DFT results

Ru2ZrGe (P4/mmm) by RPA@r2SCAN (remark: doubtful: the cell and its end members may not have kept one structure) => mixing energy relative to RuGe and RuZr in the Pm-3m structure -126.9 meV per atom